* intermetallic V3Cr in #166: DFT-r2SCAN energy above hull (E_hull) 13 meV per atom, cohesive energy Ec 4.36 eV per atom, DOS at EF 0.81 per eV per atom, band-structure Sommerfeld coefficient γ_band 7.64 mJ/(mol K²), density ρ 6.52 g/cm³
* BaAg2Ga6 in Immm: DFT-r2SCAN energy above hull (E_hull) 90 meV per atom, cohesive energy Ec 2.95 eV per atom, DOS at EF 0.31 per eV per atom, band-structure Sommerfeld coefficient γ_band 6.57 mJ/(mol K²), density ρ 6.63 g/cm³
* magnesium iridium zinc silicide (MgIrZnSi) in #186: DFT-r2SCAN energy above hull (E_hull) 0.0 meV per atom, cohesive energy Ec 4.33 eV per atom, DOS at EF 0.17 per eV per atom, band-structure Sommerfeld coefficient γ_band 1.56 mJ/(mol K²), density ρ 8.32 g/cm³, formation energy E_f calculated with spin–orbit coupling (SOC) -0.571 eV per atom
* intermetallic Zr4NbPd3 in #123: DFT-r2SCAN energy above hull (E_hull) 91 meV per atom, cohesive energy Ec 5.62 eV per atom, DOS at EF 0.92 per eV per atom, band-structure Sommerfeld coefficient γ_band 17.44 mJ/(mol K²), density ρ 8.51 g/cm³